RbCdSbBr6 (space group P312) / r2SCAN+rVV10 shifted to the HSE06 gap / direct-transition absorption onset at α = 1 × 10⁴ cm⁻¹ 3.69 eV / calculated absorption onset relative to the band gap 0.00 eV / direct-transition absorption onset at α = 10 × 10⁴ cm⁻¹ 3.85 eV / direct absorption coefficient at 589 nm 0.00 per μm / theoretical maximum power conversion efficiency of a 0.5 μm thick solar cell from direct absorption 0.6 %
GdY15O24 (space group C2) / r2SCAN shifted to the HSE06 gap / direct-transition absorption onset at α = 1 × 10⁴ cm⁻¹ 5.71 eV / calculated absorption onset relative to the band gap 0.12 eV / direct-transition absorption onset at α = 10 × 10⁴ cm⁻¹ 6.45 eV / direct absorption coefficient at 589 nm 0.00 per μm / theoretical maximum power conversion efficiency of a 0.5 μm thick solar cell from direct absorption 0.0 %